compound, space group, method, result
AlAsGa3Sb3, No. 156, mBEEF, volume of the unit cell (8 atoms) 219.9 Å³
CuIr, No. 65, GGA-PBEsol, unit cell volume 52.90 Å³; number of formula units Z 2
BiLi2NbO6, No. 146, PET-OMAD-S (machine-learned potential), conventional cell volume (hexagonal axes) 331.0 Å³; number of atoms in the cell 30
caesium hydrogen selenate (CsHSeO4), No. 14, GGA-PBE, conventional cell volume (Z = 4) 546.8 Å³